At the r2SCAN+rVV10 level, F-43m GaSb(110) on F-43m GaN(110) shows an ideal work of separation (W_sep) of 1.20 J m-2, a shortest film–substrate distance of 2.01 Å and a potential step due to the interface dipole of 0.17 eV.